Simulation summary

Q: What does r2SCAN+rVV10 give for Ba2InBiSb [P21/m]?
A: The energy above the convex hull is 55 meV atom⁻¹, the energy of cohesion is 3.43 eV per atom, the density of states at the Fermi level is 0.18 per eV per atom, the bare electronic specific heat coefficient γ is 2.10 mJ/(mol K²), the density is 6.11 g/cm3 and the formation energy with SOC is -0.940 eV per atom.